Simulation summary

r²SCAN run on Ba1 Pt2 (#227), (100)-oriented surface finished: WF = 2.84 eV
rev-vdW-DF2 run on Pt1 S4 Sn1 (#164), ε_[1-100] = +4.5%, uniaxial finished: E_strain = 16.30 meV per atom, uniaxial stress σ (positive in tension) = 5.671 GPa